Simulation summary

Formula	Symmetry	Functional	Result
PdBa2Se	R-3m, No. 166	HSE06	unit cell volume (hexagonal axes) 430.6 Å³; number of formula units Z 3; volume per atom 35.88 Å³
Mg3ZnCd2S3Se3	Cm	PET-MAD-S 1.6 (machine-learned potential)	volume of the conventional unit cell 591.6 Å³; number of atoms in the cell 24
AuAg3Se2	R32, No. 155	r2SCAN	unit-cell volume (hexagonal axes, 18 atoms) 401.3 Å³
Al2Y4La	R-3m, No. 166	PBEsol	unit cell volume (hexagonal axes) 568.9 Å³; number of atoms in the cell 21
MgGeO3	C2/m, No. 12	rigid-ion Morse (force field)	conventional cell volume (20 atoms) 221.5 Å³; volume per atom 11.08 Å³
ZrLaN2I	Cmcm, No. 63	r2SCAN+rVV10	cell volume 444.0 Å³; number of atoms in the cell 20
SnRhSr4	C2/c, No. 15	r2SCAN	cell volume (24 atoms) 866.9 Å³
SnPbSr4Ba2O2	Cmmm, No. 65	r2SCAN+rVV10	cell volume (20 atoms) 578.0 Å³; volume per atom 28.90 Å³
TiTa2Nb2Ni14Te	I4mm	r2SCAN	volume of the conventional unit cell 508.8 Å³; number of atoms in the cell 40
In2MgSe4	R-3m, No. 166	HSE06	volume of the conventional unit cell (hexagonal axes, Z = 3) 607.1 Å³
WSSe	P-3m1, No. 164	PBE+D3(BJ)	cell volume V (Z = 2) 111.7 Å³; volume per atom 18.61 Å³
GaIn3P4	Amm2, No. 38	r2SCAN	volume of the conventional unit cell (16 atoms) 389.4 Å³
ZrRa4O6	R-3c, No. 167	r2SCAN	unit-cell volume (hexagonal axes) 1314 Å³; number of atoms in the cell 66
MoF3	R-3c, No. 167	r2SCAN+U	unit cell volume (hexagonal axes) 340.3 Å³; number of atoms in the cell 24
modified spinel Mg2SiO4	-	rigid-ion Morse (force field)	unit-cell volume (56 atoms) 553.3 Å³
Sc4Au4SnGe3	P-43m	PBEsol	volume of the unit cell 244.8 Å³; number of formula units Z 1